Calculated properties

1. intermetallic CsPt<sub>2</sub>In [C2/c]: hybrid DFT (HSE06) calculated band gap 0.00 eV
2. iron nitride Fe<sub>8</sub>N [I4/mmm]: DFT (r2SCAN) shear modulus 83 GPa, Young's modulus 217 GPa
3. Ti3AlC [Pm-3m]: DFT (r2SCAN) nearest neighbours (Ti–C) 2.08 Å, nearest neighbours (Ti–Al) 2.95 Å
4. nickel rhodium arsenide NiRhAs<sub>6</sub> [C2/m]: DFT (r2SCAN) elastic constant (C44) 64.2 GPa, elastic constant (C55) 75.7 GPa, elastic constant (C66) 59.3 GPa, elastic constant (C15) -8.1 GPa, elastic constant (C25) 1.2 GPa, elastic constant (C35) 6.6 GPa